Calculated properties

YPdAuZn [R3m] was studied in r2SCAN, where its formation energy relative to the convex hull equals 70 meV atom⁻¹, its cohesive energy (E<sub>coh</sub>) equals 4.01 eV per atom, its Fermi-level density of states equals 0.50 per eV per atom, its Sommerfeld constant without mass enhancement equals 4.72 mJ/(mol K²), its density ρ equals 9.83 g cm⁻³ and its DFT+SOC formation energy equals -0.740 eV per atom.
Al<sub>2</sub>GaAg<sub>9</sub> [P4/mmm] was studied in r2SCAN, where its formation energy relative to the convex hull equals 49 meV atom⁻¹, its cohesive energy (E<sub>coh</sub>) equals 2.99 eV per atom, its Fermi-level density of states equals 0.27 per eV per atom, its Sommerfeld constant without mass enhancement equals 7.8 mJ/(mol K²) and its density ρ equals 9.05 g cm⁻³.